* tetragonal ordered Mg0.6Hg0.4Se (I-4m2): r2SCAN and r2SCAN+rVV10 (remark: signs depend on the cell's orientation) Pockels tensor component r51 7.19 pm/V, Pockels tensor component r13 5.25 pm/V